DFT results

We ran DFT-PBEsol on CaRhMnSi2 (space group I-4m2) and found that its conventional cell volume (10 atoms) is 160.6 Å³.

When CO8Si2Sn (space group C2, No. 5) is calculated with DFT-PBEsol, the conventional cell volume is 287.9 Å³ and the number of atoms in the cell is 24.